DFT results

Yb4Rh7Ge6 (Im-3m)
functional: r2SCAN
Yb spin moment magnitude (with SOC): 0.30 μB
total ms (with SOC): 0.64 μB per formula unit

MgHf2Al3 (P6_3/mmc)
functional: r2SCAN
Hf spin moment magnitude (with SOC): 0.14 μB
total ms (with SOC): 0.38 μB per formula unit

Cs2OsBr2Cl4 (I4/mmm)
functional: r2SCAN+rVV10
Os spin moment magnitude (with SOC): 1.11 μB

Rb2CuPu3O12 (P-1)
functional: r2SCAN
Cu spin moment magnitude (with SOC): 0.62 μB
total ms (with SOC): 0.87 μB per formula unit

RbKOs2O8 (I-4m2)
functional: r2SCAN
Os spin moment magnitude (with SOC): 0.30 μB
total ms (with SOC): 1.96 μB per formula unit

LiTl3U3S8 (R-3m)
functional: r2SCAN+rVV10
U spin moment magnitude (with SOC): 1.76 μB

Y3UN4 (I4/mmm)
functional: r2SCAN
U spin moment magnitude (with SOC): 1.30 μB
total ms (with SOC): 1.77 μB per formula unit

K2Ce2HfS6 (C2/m)
functional: r2SCAN+rVV10
Ce spin moment magnitude (with SOC): 0.96 μB
total ms (with SOC): 1.98 μB per formula unit

Rh3PdPt3 (R-3)
functional: r2SCAN
Rh spin moment magnitude (with SOC): 0.85 μB
Pd spin moment magnitude (with SOC): 0.32 μB
Pt spin moment magnitude (with SOC): 0.30 μB
total ms (with SOC): 3.67 μB per formula unit

RaGdAgSe3 (Cmcm)
functional: r2SCAN+rVV10
Gd spin moment magnitude (with SOC): 6.96 μB

La6FeTe2 (P-62m)
functional: r2SCAN+rVV10
Fe spin moment magnitude (with SOC): 2.54 μB

UNi2Ge2 (I4/mmm)
functional: r2SCAN
U spin moment magnitude (with SOC): 2.17 μB